- Cd4ZnS5 in No. 119: Stillinger-Weber (force field) lowest optical-branch frequency at the BZ center (negative for an imaginary mode) 59.37 cm-1
- TiZnGa in No. 194: PBEsol lowest optical-branch frequency at the BZ center (negative for an imaginary mode) 57.48 cm-1